{"compound": "orthorhombic Cu3ScTe3", "space_group": "Imm2", "method": "r2SCAN+rVV10", "volume of the conventional unit cell (Z = 2) [Å³]": 335.4}
{"compound": "monoclinic As2AuGaZn", "space_group": "P2/m", "method": "PET-MAD-S 1.6 (machine-learned potential)", "remark": "doubtful: it relaxed to a cell whose proportions differ from the given one's by over 8%", "unit-cell volume (5 atoms) [Å³]": 101.6}
{"compound": "tetragonal FrRb2TaTe4", "space_group": "I-42m", "method": "DFT (r2SCAN)", "unit-cell volume [Å³]": 742.0, "number of formula units Z": 2}
{"compound": "orthorhombic PtSi2", "space_group": "Cmce", "method": "r2SCAN+SOC", "cell volume V [Å³]": 370.2, "number of atoms in the cell": 24}
{"compound": "tetragonal BaPd4Zn8", "space_group": "I4/mmm", "method": "DFT (r2SCAN)", "cell volume (Z = 2) [Å³]": 433.9}
{"compound": "tetragonal GeIr6Sn", "space_group": "P4/nbm", "method": "SevenNet-l3i5 (machine-learned potential)", "unit cell volume [Å³]": 244.3, "number of formula units Z": 2}
{"compound": "hexagonal AuO2Sc", "space_group": "P6_3/mmc", "method": "hybrid DFT (HSE06)", "unit cell volume [Å³]": 110.6, "number of formula units Z": 2}
{"compound": "tetragonal Al2Cu2NiRhZr2", "space_group": "P-4m2", "method": "PET-OMat-S (machine-learned potential)", "unit cell volume [Å³]": 121.3, "number of atoms in the cell": 8}
{"compound": "hexagonal Fe3Zr", "space_group": "P6_3/mmc", "method": "DFT (r2SCAN)", "cell volume V [Å³]": 343.2, "number of formula units Z": 6, "volume per atom [Å³]": 14.30}
{"compound": "Ba2SrCaSb2O", "space_group": "Immm", "method": "r2SCAN+rVV10", "conventional cell volume (14 atoms) [Å³]": 439.5, "volume per atom [Å³]": 31.39}
{"compound": "tetragonal F4HgPb", "space_group": "P4/mmm", "method": "r2SCAN+rVV10", "unit cell volume (Z = 1) [Å³]": 92.34}
{"compound": "In3Bi3Se3S5", "space_group": "P1", "method": "DFT (r2SCAN)", "conventional cell volume [Å³]": 395.7, "number of formula units Z": 1}
{"compound": "cubic Ba2MgMoO6", "space_group": "Fm-3m", "method": "hybrid DFT (HSE06)", "unit cell volume (40 atoms) [Å³]": 526.8}
{"compound": "orthorhombic B4Ga2Os9W5", "space_group": "Cmmm", "method": "DFT (r2SCAN)", "cell volume V (40 atoms) [Å³]": 510.8, "volume per atom [Å³]": 12.77}
{"compound": "tetragonal N2ScY", "space_group": "P4/mmm", "method": "RPBE", "unit cell volume [Å³]": 53.72, "number of atoms in the cell": 4}
{"compound": "hexagonal MoSSe", "space_group": "P6_3mc", "method": "optB88-vdW", "volume of the unit cell (6 atoms) [Å³]": 118.3}
{"compound": "spinel zinc cobaltite", "method": "vdW-DF2", "volume of the conventional unit cell (Z = 8) [Å³]": 576.8}
{"compound": "orthorhombic CsTe3V", "space_group": "C222_1", "method": "DFT (r2SCAN)", "cell volume [Å³]": 705.9, "number of atoms in the cell": 20, "volume per atom [Å³]": 35.29}
{"compound": "monoclinic C7H8N4S", "space_group": "P2_1", "method": "rVV10", "remark": "doubtful: the cell isn't fully relaxed", "conventional cell volume (Z = 2) [Å³]": 398.4, "volume per atom [Å³]": 9.959}
{"compound": "monoclinic Mo5W3", "space_group": "C2", "method": "DFT (r2SCAN)", "volume of the unit cell [Å³]": 251.8, "number of formula units Z": 2}
{"compound": "hexagonal HfNiP", "space_group": "P6_3/mmc", "method": "DFT (r2SCAN)", "volume of the unit cell [Å³]": 86.03, "number of atoms in the cell": 6}
{"compound": "cubic CdGa4MgO8", "space_group": "F-43m", "method": "DFT-PBEsol", "volume of the conventional unit cell [Å³]": 613.5, "number of formula units Z": 4}
{"compound": "rhombohedral Co3O8TeTl", "space_group": "R-3m", "method": "r2SCAN+rVV10", "conventional cell volume (hexagonal axes) [Å³]": 567.8, "number of formula units Z": 3}
{"compound": "tetragonal GePd4Pt4Si3", "space_group": "I4mm", "method": "hybrid DFT (HSE06)", "conventional cell volume [Å³]": 363.3, "number of formula units Z": 2}
{"compound": "Sb2STe2", "space_group": "C2/m", "method": "PET-OMat-S (machine-learned potential)", "unit cell volume (20 atoms) [Å³]": 656.2, "volume per atom [Å³]": 32.81}
{"compound": "tetragonal Ir2V", "space_group": "I4_1/amd", "method": "DFT (r2SCAN)", "volume of the unit cell (24 atoms) [Å³]": 331.7}
{"compound": "rhombohedral lithium bismuthate", "space_group": "R3c", "method": "DFT-PBEsol", "cell volume (hexagonal axes) [Å³]": 349.1, "number of atoms in the cell": 30, "volume per atom [Å³]": 11.64}
{"compound": "triclinic AuHf13O42Zn14", "space_group": "P1", "method": "hybrid DFT (HSE06)", "cell volume (Z = 1) [Å³]": 810.6}
{"compound": "monoclinic CoPdPt2Si4", "space_group": "Pm", "method": "DFT-PBEsol", "unit cell volume [Å³]": 111.2, "number of atoms in the cell": 8}
{"compound": "Fe5Pt4Mn", "space_group": "P4/mmm", "method": "DFT (r2SCAN)", "volume of the unit cell [Å³]": 137.9, "number of formula units Z": 1}
{"compound": "Cs2NaP7", "space_group": "P1", "method": "DFT (r2SCAN)", "volume of the unit cell (Z = 1) [Å³]": 308.0}
{"compound": "VTe2", "space_group": "R3m", "method": "r2SCAN+rVV10", "volume of the unit cell (hexagonal axes) [Å³]": 234.8, "number of atoms in the cell": 9}